Ti₂BiAgO₆ [R3] by optB86b-vdW -> unit cell volume (hexagonal axes, Z = 3) 357.9 Å³
InAg₂ [Fd3̄m] by r²SCAN+rVV10 -> unit cell volume 470.9 Å³, number of formula units Z 8
lithium niobate (LiNbO₃) [C2/m] by r²SCAN -> unit cell volume 241.3 Å³, number of atoms in the cell 20
melilite-type MgCa₂Ge₂O₇ by r²SCANh -> unit cell volume (Z = 2) 326.2 Å³
HfMoSn4 [I4/mcm] by r²SCAN -> unit cell volume 543.8 Å³, number of formula units Z 4, volume per atom 22.66 Å³
Ba₃SiS₃O₂ [Cmm2] by PBEsol+D4 -> unit cell volume 437.2 Å³, number of formula units Z 2, volume per atom 24.29 Å³
Cd3HgS3Se [P3m1] by PET-MAD-S 1.6 (machine-learned potential) -> unit cell volume 211.2 Å³, number of atoms in the cell 8
C15 V₂Hf by GGA-PBEsol -> unit cell volume 378.9 Å³, number of atoms in the cell 24, volume per atom 15.79 Å³